Computed values

crystal & space group & method & net moment m per formula unit [μ_B] \\
\hline
AlCr$_5$Ta$_6$ & Immm, no. 71 & r2SCAN meta-GGA & 0.00 \\